crystal	symmetry	functional	volume [Å^3/atom]
H1 S1 Sc1 Se1	No. 36	MACE-MPA-0+D3(BJ) (machine-learned potential)	20.5
Hf1 Nb1 Sn2 Ta1 Zr1	No. 40	r²SCAN+SOC	21.0
Ca2 Fe1 N1 Pt1	No. 123	MACE-MPA-0 (machine-learned potential)	17.5
Au3 Ti4 V1	No. 123	r²SCAN	16.6